Calculated properties

According to r2SCAN+rVV10, UB2O6 (C2/c) has a conduction-band effective mass of 29.00 m₀.
According to r²SCAN, monoclinic NaOs(PO₄)₂ (No. 12) has a formation energy of -1.96 eV atom⁻¹.
At the r2SCAN+rVV10 level, a (111)-oriented surface of rock-salt LaP (No. 225) (top layer a half-occupied layer of La, then P) shows a γ_surf of 1.71 J m-2.
At the r²SCAN level, Pr(OH)3 (P63/m) shows a high-frequency edge of the phonon DOS of 3805 1/cm, a highest Γ-point LO phonon wavenumber of 3805 1/cm, a centroid of the phonon DOS of 854 1/cm, a Debye temp. (from avg. phonon frequency) of 1639 K, a max. phononic bandgap width of 3030 1/cm and a zero-point energy of 158.9 meV/atom.
At the GGA-PBEsol level, AgInSe2 (R-3m) (+3.6% shear strain between [0001] and [11-20]) shows a D(E) averaged from about 0.2 eV below to about 0.2 eV above EF of 0.323 states/eV per atom, a mean magnitude of the group velocity on the Fermi surface of 4.580 10⁵ m/s, an E(ε) − E(0) of 1.186 meV/atom and a shear stress of 0.689 GPa.
According to r2SCAN with HSE06 band edges, phosphorus-site silicon in skutterudite CeFe₄P₁₂ (at the chemical potential limit most favorable to the defect) has a defect formation enthalpy with the Fermi energy at midgap of 0.69 eV.
At the r²SCAN level, rhombohedral K₄RaU₃O₁₂ (No. 166) shows a mean atomic volume of 17.1 A^3/atom.
At the r2SCAN+U+rVV10 level, CrV2Cl6 (P-1) shows an in-plane electron mass of 12 m₀, a DOS effective mass md* of the conduction band of 11 m₀, a Nc at room temperature of 8.6e+20 cm⁻³, an energy of the next same-spin conduction band above the lowest conduction band of 1.31 eV, an effective mass of holes of 5.1 m₀ and a hole effective mass parallel to the layers of 5.7 m₀.
At the r²SCAN level, the (130) surface of NaLi2Zr3Se4S2 (Fddd) shows a work function φ of 3.43 eV.
At the r²SCAN level, CrRh2Zn (Fm-3m) shows a bulk modulus B of 200 GPa.
At the r²SCAN level, orthorhombic V₂NiGa (No. 71) shows an imaginary part of the interband dielectric function at 3 eV of 20 and an imaginary part of the interband dielectric function at 5 eV of 11.
At the r2SCAN+rVV10 level, monoclinic ZnBeTe₂ (No. 8) shows a hole eff. mass (b direction) of 0.20 m₀, a hole effective mass at 25° from the normal to the ab plane of 0.52 m₀ and a [101̄] hole mass of 1.8 m₀.